Calculated properties

[r2SCAN+D4] ScSF [Pmmn]: cell volume V (Z = 2) = 112.0 Å³
[PET-MAD-S 1.6 (machine-learned potential)] Zn3Te2Cl2 [I2_13]: volume of the unit cell (Z = 4) = 738.2 Å³
[r²SCAN] Mn4N3 [I4/mmm]: unit-cell volume (14 atoms) = 141.5 Å³
[r²SCAN] ReOsO6 [P4/mmm]: volume of the unit cell (Z = 1) = 104.5 Å³
[r²SCAN] Zr3Hf4PdO16 [P1]: conventional cell volume (Z = 1) = 278.2 Å³
[rSCAN] Sc2CdO4 [P-42m]: unit cell volume (Z = 1) = 115.8 Å³
[AM05] In2Na2GeSe6 [Cc]: unit-cell volume (44 atoms) = 1308 Å³, volume per atom = 29.73 Å³
[vdW-DF3-opt2] Ta2K3AsSe11 [Cc]: volume of the unit cell = 1849 Å³, number of formula units Z = 4
[SevenNet-0 (machine-learned potential)] SnGe2O6 [C222]: unit cell volume (Z = 2) = 335.8 Å³
[r2SCAN+rVV10] VHgO3 [C2/m]: unit cell volume = 302.6 Å³, number of atoms in the cell = 20, volume per atom = 15.13 Å³
[r²SCAN] Pt2Ca2Ge [C2/c]: volume of the conventional unit cell = 420.6 Å³, number of formula units Z = 4, volume per atom = 21.03 Å³
[r²SCAN] Ga2La5 [Ibam]: volume of the unit cell = 850.6 Å³, number of formula units Z = 4